tetragonal LaCuSi3 (I4mm, #107) / DFT (r2SCAN) / softest optical mode frequency at q = 0 (negative if unstable): 112.5 1/cm